DFT results

According to PET-MAD-S 1.6+D3(BJ) (machine-learned potential), Sc2Te3 in P-3m1, No. 164 has a conventional cell volume of 150.9 Å³ and a number of formula units Z of 1.
At the r2SCAN+SOC level, V7Ru in Im-3m shows a volume of the unit cell of 210.8 Å³ and a number of atoms in the cell of 16.
At the r2SCAN+rVV10 level, TaNbO5 in Cc, No. 9 shows a volume of the conventional unit cell of 331.8 Å³ and a number of formula units Z of 4.
According to MACE-MPA-0 (machine-learned potential), Nb3Co3Ni5 in Cm, No. 8 has a unit-cell volume (22 atoms) of 278.4 Å³.
According to SevenNet-l3i5 (machine-learned potential), Sb2SiO5 in Cmc21, No. 36 has a cell volume of 448.9 Å³, a number of atoms in the cell of 32 and a volume per atom of 14.03 Å³.
According to DFT-PBEsol, B1 ZrC has a cell volume V (Z = 4) of 101.9 Å³.
According to DFT (r2SCAN), CsInTlBi in R3m has a conventional cell volume (hexagonal axes, Z = 3) of 501.1 Å³.
According to DFT (r2SCAN), Ba5Bi5O13 in C2, No. 5 has a conventional cell volume (92 atoms) of 1683 Å³ and a volume per atom of 18.29 Å³.
At the r2SCAN+SOC level, Zn2Ag2Al in I4/mmm, No. 139 shows a volume of the conventional unit cell (Z = 2) of 158.2 Å³ and a volume per atom of 15.82 Å³.
According to DFT-PBEsol, chalcopyrite ZnSiP2 has a unit cell volume of 299.3 Å³ and a number of formula units Z of 4.
At the r2SCAN+rVV10+SOC level, Si4H8N2S2 in C2/c shows a volume of the conventional unit cell of 881.1 Å³ and a number of atoms in the cell of 64.
According to DFT (r2SCAN), MoCr2Si6 in I4/mmm, No. 139 has a unit-cell volume of 220.1 Å³, a number of formula units Z of 2 and a volume per atom of 12.23 Å³.
According to SCAN+rVV10, MgCdV2O7 in C2, No. 5 has a volume of the unit cell of 282.7 Å³ and a number of formula units Z of 2.
At the DFT (r2SCAN) level, CsHf2O3N in Imm2, No. 44 shows a cell volume V of 225.3 Å³ and a number of atoms in the cell of 14.
According to PET-MAD-S 1.6 (machine-learned potential), Ta2Hf5 in I4/mmm has a unit cell volume (14 atoms) of 295.4 Å³.
At the DFT (r2SCAN) level, NaCo4Al2Te2 in P4/mmm, No. 123 shows a volume of the unit cell (Z = 1) of 152.9 Å³ and a volume per atom of 16.99 Å³.